BaBi2Zn (space group I4/mmm); DFT (r2SCAN); mean energy of a set of vacancies: 0.86 eV
NiSiTa (space group Pnma); r²SCAN+rVV10; mean energy of a set of vacancies: 2.09 eV
CGa2Zr6 (space group P21/c); DFT-PBEsol; mean energy of a set of vacancies: 2.26 eV
ThSi2 (space group I41/amd); DFT (r2SCAN); mean energy of a set of vacancies: 0.77 eV
Ni3Pd2 (space group R-3m); DFT (r2SCAN); mean energy of a set of vacancies: 1.27 eV
Mo4TaTi (space group Cmmm); DFT (r2SCAN); mean energy of a set of vacancies: 3.86 eV
AuGeY2 (space group Amm2); DFT (r2SCAN); mean energy of a set of vacancies: 1.97 eV
NbPt (space group P4/mmm); DFT (r2SCAN); mean energy of a set of vacancies: 2.32 eV